Simulation summary

Ni2CuSn (Fm-3m), -2% biaxial strain in the (111) plane / PBEsol+DMFT / Sommerfeld parameter γ: 5.540 mJ/(mol K²)
SnSc<sub>8</sub>Sb<sub>5</sub> (I-4) / r2SCAN / hull distance: 22 meV per atom / atomisation energy per atom: 4.42 eV per atom / electronic DOS g(E<sub>F</sub>): 0.46 per eV per atom / γ<sub>bare</sub>: 15.3 mJ/(mol K²) / volumetric mass density: 5.45 g cm⁻³ / formation enthalpy with spin-orbit coupling: -0.973 eV per atom
Pd<sub>3</sub>CoSe<sub>6</sub> (R-3) / PBEsol+DMFT / Sommerfeld parameter γ: 12.13 mJ/(mol K²)
W<sub>2</sub>MoTa (Fm-3m) / r2SCAN / lowest ω<sub>opt</sub>(Γ) (< 0 if imaginary): 170.3 cm⁻¹ / mean linear expansion coefficient α at 300 K: 4.617 ×10⁻⁶ K⁻¹ / Grüneisen coefficient at a temperature of 300 K: 1.597 / C<sub>p</sub> at 300 K: 95.72 J/(mol K) / entropy at 298.15 K: 126.48 J/(mol K)
PtBa<sub>3</sub>S<sub>2</sub> (Immm) / r2SCAN+rVV10 / phonon entropy S<sub>ph</sub>(50 K): 48.0 J/(mol K) / phonon entropy S<sub>ph</sub>(100 K): 115.8 J/(mol K) / phonon entropy S<sub>ph</sub>(200 K): 207.0 J/(mol K) / phonon entropy S<sub>ph</sub>(298 K): 264.0 J/(mol K) / phonon entropy S<sub>ph</sub>(600 K): 367.2 J/(mol K) / phonon entropy S<sub>ph</sub>(1000 K): 443.4 J/(mol K)
CoNb<sub>4</sub>P (P4/mcc) / r2SCAN / hull distance: 74 meV per atom / atomisation energy per atom: 6.09 eV per atom / electronic DOS g(E<sub>F</sub>): 0.76 per eV per atom / γ<sub>bare</sub>: 10.74 mJ/(mol K²) / volumetric mass density: 8.18 g cm⁻³ [experimental value: density 8.2 g/cm³ (Nb4CoSi type, X-ray density, X-ray diffraction)]
Nb2Ir2In (P4/mbm), (100) surface, 3.8 Å film / PBEsol+DMFT / Sommerfeld parameter γ: 14.325 mJ/(mol K²)
non-crystalline Si<sub>0.69</sub>Ca<sub>0.31</sub>O<sub>1.69</sub> / r2SCAN+rVV10 (remark: a learned potential made the glass) / phonon entropy at 300 K: 1.95 k_B per atom / ZPE: 93.0 meV per atom
Ni<sub>2</sub>Co<sub>4</sub>Y<sub>3</sub> (P-6m2) / r2SCAN / hull distance: 75 meV per atom / atomisation energy per atom: 4.66 eV per atom / electronic DOS g(E<sub>F</sub>): 0.67 per eV per atom / γ<sub>bare</sub>: 14.31 mJ/(mol K²) / volumetric mass density: 6.55 g cm⁻³
AlRh<sub>2</sub>Sc (P4/mmm) / r2SCAN / hull distance: 23 meV per atom / atomisation energy per atom: 5.76 eV per atom / electronic DOS g(E<sub>F</sub>): 0.14 per eV per atom / γ<sub>bare</sub>: 1.36 mJ/(mol K²) / volumetric mass density: 7.81 g cm⁻³
Co2Pt7 (Fmmm) / PBEsol+DMFT / Sommerfeld parameter γ: 138.24 mJ/(mol K²)
ZrBa<sub>4</sub>O<sub>6</sub> (R-3c) / r2SCAN / isochoric molar heat capacity at 50 K: 70 J/(mol K) / isochoric molar heat capacity at 100 K: 140 J/(mol K) / isochoric molar heat capacity at 200 K: 213 J/(mol K) / isochoric molar heat capacity at 298 K: 242 J/(mol K) / isochoric molar heat capacity at 600 K: 265 J/(mol K) / isochoric molar heat capacity at 1000 K: 271 J/(mol K)